Simulation summary

According to r2SCAN+rVV10, ordered CaSe0.8S0.2 in Immm has a bulk modulus K of 56 GPa.
According to r2SCAN+rVV10, CoVSe4 in Pmn2_1 has an occupation n_3d per Co atom of 7.7, a centre of gravity of the occupied Co 3d states with respect to the Fermi energy of -2.20 eV, an occupation n_3d per V atom of 3.8, a centre of gravity of the occupied V 3d states with respect to the Fermi energy of -2.53 eV, an occupation n_4p per Se atom of 4.3 and a centre of gravity of the occupied Se 4p states with respect to the Fermi energy of -3.46 eV.
At the r2SCAN+rVV10 level, KAgAl2Br8 in P-3 shows an occupation n_3p per K atom of 6.0, an occupied K 3p band center relative to the valence band maximum of -13.02 eV, an occupation n_4d per Ag atom of 9.9, an occupied Ag 4d band center relative to the valence band maximum of -1.82 eV, an occupation n_3p per Al atom of 1.6 and an occupation n_4p per Br atom of 5.4.
According to DFT-HSE06, Cu vacancy in Cu2In2TeS3 in C2 has a (0/-1) thermodynamic transition level above the valence band edge of 0.04 eV and a (0/-1) thermodynamic transition level below the conduction band edge of 1.00 eV.
At the r2SCAN+rVV10 with HSE06 band edges level, an orthorhombic V2MoO8(010)/hexagonal CuI(10-10) heterostructure shows a valence band offset ΔEv (positive if lower in CuI) of -1.29 eV and a conduction band offset ΔEc (positive if lower in CuI) of -1.94 eV.
According to r2SCAN+rVV10 with HSE06 band edges, P-43m Cu3VS4(110) on Pm-3m LaAlO3(110) has a valence band offset ΔEv (positive if lower in LaAlO3) of 1.73 eV and a conduction band offset ΔEc (positive if lower in LaAlO3) of -1.13 eV.
According to DFT-r2SCAN, Pd3S8 in R-3 has an average Bader volume of Pd of 15.4 Å³ and an average Bader volume of S of 19.4 Å³.
According to r2SCAN+rVV10, C12H11ClFeO in P21 has a principal EFG component Vzz at the Cl site of 35.7 ×10²¹ V/m², an EFG asymmetry parameter η at the Cl site of 0.01, a Cl NQCC (absolute value) of 70.5 MHz and a position of the highest-frequency peak in the chlorine NQR spectrum of 35.2 MHz.
At the DFT-r2SCAN level, La2Cu2AsO2Te in P4mm shows a spectral width of the indefinite-permittivity range of 0.57 eV and an average interband ε₂ between 800 and 2500 nm of 6.2.
According to DFT-r2SCAN, RbBaPO4 in Pnma has a mh* (∥ a) of 6.1 m0, a c-axis hole mass mh,c of 7.1 m0 and a b-axis hole effective mass of 7.8 m0.
According to r2SCAN+rVV10 with HSE06 band edges, P-3m1 CaMg2As2(0001) on P-62m CaAgAs(10-10) has a valence band offset ΔEv (positive if lower in CaAgAs) of -0.797 eV and a conduction band offset ΔEc (positive if lower in CaAgAs) of 0.943 eV.
According to DFT-r2SCAN, MnAlSi in Pnma has an average frequency weighted by the Mn partial VDOS of 283 1/cm, an average frequency weighted by the Al partial VDOS of 349 1/cm and an average frequency weighted by the Si partial VDOS of 323 1/cm.